Calculated properties

formula & space group & functional & volume of the unit cell [Å³] & number of atoms in the cell \\
\hline
CdS & P3m1 & DFT-PBEsol & 496.2 & 20 \\